Simulation summary

r²SCAN+rVV10 gives stibioclaudetite (SbAsO3) an elastic tensor component C11 of 60.0 GPa, an elastic tensor component C12 of 11.0 GPa, an elastic tensor component C13 of 10.5 GPa, an elastic tensor component C22 of 43.4 GPa, an elastic tensor component C23 of 13.2 GPa and an elastic tensor component C33 of 47.7 GPa.
r²SCAN gives Ti6SnBi (space group Pm-3) an elastic tensor component C11 of 205 GPa, an elastic tensor component C12 of 59.4 GPa and an elastic tensor component C44 of 48.0 GPa.
r²SCAN predicts that sodium hydrogen sulfide (space group P21/m) has an elastic tensor component C46 of 2.9 GPa.
r²SCAN gives CsMg2Zn2P3 (space group Pmmm) an elastic tensor component C11 of 121 GPa, an elastic tensor component C12 of 14.1 GPa, an elastic tensor component C13 of 14.8 GPa, an elastic tensor component C22 of 86.9 GPa, an elastic tensor component C23 of 16.4 GPa and an elastic tensor component C33 of 54.3 GPa.
r²SCAN predicts that La2Rh4CuGa3 (space group P-4m2) has an elastic tensor component C11 of 166 GPa, an elastic tensor component C12 of 90.0 GPa, an elastic tensor component C13 of 117 GPa, an elastic tensor component C33 of 160 GPa, an elastic tensor component C44 of 22.7 GPa and an elastic tensor component C66 of 36.5 GPa.
r²SCAN predicts that ThCN (space group C2/m) has an elastic tensor component C44 of 16.6 GPa, an elastic tensor component C55 of 35.2 GPa, an elastic tensor component C66 of 54.6 GPa, an elastic tensor component C15 of -0.3 GPa, an elastic tensor component C25 of -24.5 GPa and an elastic tensor component C35 of -29.2 GPa.
r²SCAN gives CdZnO2 (space group P3m1) an elastic tensor component C11 of 148 GPa, an elastic tensor component C12 of 95.4 GPa, an elastic tensor component C13 of 101 GPa, an elastic tensor component C33 of 205 GPa, an elastic tensor component C44 of 18.4 GPa and an elastic tensor component C14 of -1.8 GPa.
r²SCAN+rVV10 gives P2S7 (space group P-1) an elastic tensor component C24 of 1.2 GPa, an elastic tensor component C25 of 0.6 GPa, an elastic tensor component C26 of -0.6 GPa, an elastic tensor component C34 of -1.9 GPa, an elastic tensor component C35 of -9.1 GPa and an elastic tensor component C36 of 2.3 GPa.